BaNdInO4 in P21/c / r²SCAN / mean phonon frequency (Ba) 95 cm-1 / mean phonon frequency (Nd) 144 cm-1 / mean phonon frequency (In) 182 cm-1 / mean phonon frequency (O) 352 cm-1
MnIn(BO3)2 in P-1 / r²SCAN+U / mean phonon frequency (Mn) 279 cm-1 / mean phonon frequency (In) 167 cm-1 / mean phonon frequency (B) 892 cm-1 / mean phonon frequency (O) 517 cm-1
L12 TiZn3 / r²SCAN / mean phonon frequency (Ti) 227 cm-1 / mean phonon frequency (Zn) 140 cm-1
MgGeP2 in P-4m2 / r²SCAN / mean phonon frequency (Mg) 265 cm-1 / mean phonon frequency (Ge) 184 cm-1 / mean phonon frequency (P) 282 cm-1
grattarolaite (Fe3O3(PO4)) in R3m / r²SCAN+U / mean phonon frequency (Fe) 261 cm-1 / mean phonon frequency (P) 637 cm-1 / mean phonon frequency (O) 478 cm-1
Y2Cu2O5 in Pna21 / r²SCAN / mean phonon frequency (Y) 185 cm-1 / mean phonon frequency (Cu) 205 cm-1 / mean phonon frequency (O) 410 cm-1
LiB(OH)4 in Pbca / r²SCAN / mean phonon frequency (Li) 423 cm-1 / mean phonon frequency (H) 1738 cm-1 / mean phonon frequency (B) 854 cm-1 / mean phonon frequency (O) 489 cm-1
Ca2VN3 in C2/c / r²SCAN / mean phonon frequency (Ca) 206 cm-1 / mean phonon frequency (V) 399 cm-1 / mean phonon frequency (N) 470 cm-1
FeVF6 in R-3 / r²SCAN+U / mean phonon frequency (Fe) 271 cm-1 / mean phonon frequency (V) 324 cm-1 / mean phonon frequency (F) 296 cm-1
Ni3B in Pnma / r²SCAN / mean phonon frequency (Ni) 215 cm-1 / mean phonon frequency (B) 506 cm-1
Fr2TcF6 in P-3m1 / r²SCAN / mean phonon frequency (Fr) 48 cm-1 / mean phonon frequency (Tc) 260 cm-1 / mean phonon frequency (F) 276 cm-1
apatite-type Ba5Os3O15Cl / r²SCAN / mean phonon frequency (Ba) 97 cm-1 / mean phonon frequency (Os) 204 cm-1 / mean phonon frequency (Cl) 106 cm-1 / mean phonon frequency (O) 430 cm-1